Simulation summary

Formula  Symmetry  System  Functional  Remark  Result
monoclinic Nb1 S8 Sn1 Zr2  No. 10  -  rVV10  -  density of states within about 0.4 eV of the Fermi level 0.284 states/eV per atom; shear modulus (Hill average) 22.96 GPa; Young's modulus (Hill average) 57.32 GPa; Poisson's ratio (Hill average) 0.248
rhombohedral Ag1 Al2 Co2  No. 160  Pb(Al) (next to 3 Ag, 6 Al and 3 Co), 1-in-14 replacement  r2SCAN+rVV10  -  density of states within about 0.4 eV of the Fermi level 0.558 states/eV per atom; spin polarisation near the Fermi level -41.98 %; net spin moment of the cell 18.25 μB; largest spin moment on one atom 2.022 μB
tetragonal Au1 Fe1 Pd2  No. 123  moments aligned ↑↑↓  BEEF-vdW  -  density of states within about 0.4 eV of the Fermi level 0.860 states/eV per atom; spin polarisation near the Fermi level -16.06 %; largest spin moment on one atom 3.155 μB; energy relative to the parallel start 90.59 meV per Fe atom
trigonal Cu4 Ga1 Pd7  No. 164  Pt(Pd) (next to 6 Cu and 8 Pd), 1-in-21 replacement  GAM  doubtful: the average over energy may be far from the value at the Fermi level itself, and can even change the other way  density of states within about 0.4 eV of the Fermi level 0.555 states/eV per atom
trigonal C2 N4 Nb5 W1  No. 156  Va(Nb) (q = 0) (site 4 of 5), 48-atom host supercell  MGGAC  -  density of states within about 0.4 eV of the Fermi level 0.260 states/eV per atom
Pd5Ag7  C2/m  -  r²SCAN  -  density of states within about 0.4 eV of the Fermi level 0.393 states/eV per atom
trigonal Al8 Hf3 Sc1  No. 156  Pb(Al) (site 3 of 4), 1-in-24 replacement  LDA  -  density of states within about 0.4 eV of the Fermi level 0.412 states/eV per atom
tetragonal Ca1 Ge1 Ni1  No. 129  In(Ge), 1-in-8 replacement  LDA  -  density of states within about 0.4 eV of the Fermi level 0.697 states/eV per atom
Mg2HfZr7Zn2  I4mm  +2% uniaxial strain along [001]  r²SCAN  -  density of states within about 0.4 eV of the Fermi level 0.816 states/eV per atom; energy relative to the unstrained cell 1.102 meV/atom; uniaxial stress, positive in tension 0.676 GPa
tetragonal Ca1 Cu1 Sn1  No. 129  Ni(Cu), 1-in-8 replacement  HISS  -  density of states within about 0.4 eV of the Fermi level 0.393 states/eV per atom
NbCo2  P63/mmc  -1% uniaxial strain along [0001]  AM05  -  density of states within about 0.4 eV of the Fermi level 1.450 states/eV per atom; spin polarisation near the Fermi level -6.34 %; largest spin moment on one atom 0.649 μB
monoclinic La5 Nb2 O12  No. 12  -  HSE  doubtful: the cell may not be fully relaxed  density of states within about 0.4 eV of the Fermi level 0.077 states/eV per atom
double perovskite Ba2LiOsO6  -  S(O), 4.17% S doping  r²SCAN  -  density of states within about 0.4 eV of the Fermi level 0.507 states/eV per atom
tetragonal O2 Ru1  No. 136  -  GGA-PBEsol  -  density of states within about 0.4 eV of the Fermi level 0.683 states/eV per atom
rhombohedral Cu4 Mg1 Sc2 Y1  No. 166  Y(Mg) (q = 0), 32-atom host supercell  r²SCAN  -  density of states within about 0.4 eV of the Fermi level 0.634 states/eV per atom
tetragonal Fe1 Hf3 Pt12  No. 123  Zr(Hf) (site 1 of 2), 1-in-6 replacement  GGA-PBEsol  -  density of states within about 0.4 eV of the Fermi level 0.504 states/eV per atom; spin polarisation near the Fermi level -29.31 %; net spin moment of the cell 9.724 μB; largest spin moment on one atom 3.474 μB
La2Zn3AlGe4  C222  -  LDA  -  density of states within about 0.4 eV of the Fermi level 0.413 states/eV per atom
hexagonal Ga1 Ti1 Zn1  No. 194  Cd(Zn), 25% Cd doping  SCAN+rVV10  doubtful: the average over energy may be far from the value at the Fermi level itself, and can even change the other way  density of states within about 0.4 eV of the Fermi level 0.424 states/eV per atom
monoclinic Rh1 S5 Sb3 Se3  No. 8  -  LDA  -  density of states within about 0.4 eV of the Fermi level 0.404 states/eV per atom
tetragonal Ni2 P1 Si1 Y1  No. 107  Si(Ni) (q = 0), 25-atom host supercell  r²SCAN  -  density of states within about 0.4 eV of the Fermi level 0.336 states/eV per atom
rhombohedral Ag1 F6 Re1  No. 148  Tc(Re), 1-in-4 replacement  HSE  -  density of states within about 0.4 eV of the Fermi level 0.225 states/eV per atom; spin polarisation near the Fermi level 99.52 %; net spin moment of the cell 8 μB; largest spin moment on one atom 1.893 μB
Sc3Zr5N8  R-3m  neutral Zr vacancy (site 2 of 3), 32-atom cell  r2SCAN+SOC  -  density of states within about 0.4 eV of the Fermi level 0.212 states/eV per atom
rhombohedral Hf2 N6 Ta1 Ti3  No. 155  -  AM05  -  density of states within about 0.4 eV of the Fermi level 0.365 states/eV per atom
hexagonal C2 Ta3 Zn1  No. 194  Zr(Ta) (6-fold site), 1-in-24 replacement  r²SCAN  -  density of states within about 0.4 eV of the Fermi level 0.365 states/eV per atom